Y4PtAl3 intermetallic (Pmm2) by r²SCAN → slope of ln(magnetic moment) vs. ln(volume) -2.94, bulk modulus B 68.2 GPa